Simulation summary

crystal & symmetry & functional & result \\
\hline
HgInPSe & R3m & PET-OMat-S (machine-learned potential) & unit cell volume (hexagonal axes) 340.3 Å³; number of formula units Z 3 \\
Hf7NbC4 & R3m & SevenNet-l3i5 (machine-learned potential) & unit cell volume (hexagonal axes, Z = 3) 593.4 Å³ \\
Ti4AlSnC2 & P-6m2 & DFT (PBEsol) & unit cell volume (8 atoms) 112.5 Å³ \\
LiTiSnP$_{3}$O$_{12}$ & R3c & r2SCAN meta-GGA & unit cell volume (hexagonal axes, Z = 6) 1358 Å³ \\
KNCO & R3m & PET-OMAD-S (machine-learned potential) & unit cell volume (hexagonal axes, 12 atoms) 238.9 Å³; volume per atom 19.91 Å³ \\
FeV$_{11}$ & Immm & DFT (PBEsol) & unit cell volume 302.3 Å³; number of atoms in the cell 24 \\
Ag$_{5}$Cu$_{3}$Ti & Imm2 & EAM (force field) & unit cell volume (18 atoms) 283.5 Å³ \\
scheelite-type hafnium(IV) silicate & I4$_{1}$/a & r2SCAN meta-GGA & unit cell volume (Z = 4) 233.0 Å³; volume per atom 9.710 Å³ \\
AlZnPS & R3m & r2SCAN+rVV10 & unit cell volume (hexagonal axes, Z = 3) 238.6 Å³ \\
Zn$_{23}$AgO$_{24}$ & C2/m & r2SCANh & unit cell volume (Z = 2) 937.0 Å³ \\
GaHf & P-6m2 & PET-OMat-S (machine-learned potential) & unit cell volume (Z = 1) 38.93 Å³ \\
PdNi$_{2}$Mn$_{3}$As$_{3}$ & Imm2 & r2SCAN meta-GGA & unit cell volume 282.6 Å³; number of formula units Z 2 \\
CdCaGe & P-62m & r2SCAN meta-GGA & unit cell volume (9 atoms) 206.6 Å³ \\
La2InSe4Cl & Pmc21 & r2SCAN+rVV10 & unit cell volume 418.7 Å³; number of atoms in the cell 16 \\
Zn$_{2}$Ag$_{4}$Ca & I4/mmm & HSE06 hybrid DFT & unit cell volume 265.8 Å³; number of atoms in the cell 14 \\
CoVGe & F-43m & PET-OMAD-S (machine-learned potential) & unit cell volume 161.6 Å³; number of atoms in the cell 12 \\
Fe$_{5}$Li$_{3}$S$_{8}$ & P-4 & r2SCAN+rVV10 & unit cell volume 306.2 Å³; number of atoms in the cell 16 \\
ZnCa$_{2}$F$_{6}$ & P-3m1 & mBEEF & unit cell volume 109.1 Å³; number of atoms in the cell 9; volume per atom 12.12 Å³ \\
KLaGe2O6 & Imm2 & DFT (PBEsol) & unit cell volume 220.0 Å³; number of atoms in the cell 20; volume per atom 11.00 Å³ \\
CrAgF$_{4}$ & Pmna & r2SCAN+U & unit cell volume (Z = 2) 158.0 Å³ \\
Rh$_{2}$RuHf$_{3}$ & P4/mmm & DFT (PBEsol) & unit cell volume (Z = 1) 100.1 Å³ \\
Si$_{5}$C & Fmmm & GFN1-xTB (tight binding) & unit cell volume (Z = 8) 924.7 Å³ \\
HfBa$_{2}$O$_{4}$ & Pbam & r2SCAN+rVV10 & unit cell volume 232.7 Å³; number of atoms in the cell 14 \\
ZrSeTe & P6$_{3}$mc & r2SCAN+D3(BJ) & unit cell volume (Z = 2) 173.1 Å³ \\